DFT results

Compound	Space group	Theory	Result
Fr2CmO3	Cmc21	HSE06	calculated energy gap 0.8 eV
monoclinic C7H2Ag2O6	No. 15	r²SCAN+rVV10 shifted to the HSE06 gap	direct optical absorption onset E_onset at 1 μm⁻¹ 3.23 eV; calculated absorption edge offset above Eg 0.16 eV; direct optical absorption onset E_onset at 10 μm⁻¹ 3.33 eV; direct-transition absorption coefficient α(589 nm) 0.00 per μm; ideal PCE at 0.5 μm absorber thickness (direct transitions only) 2.5 %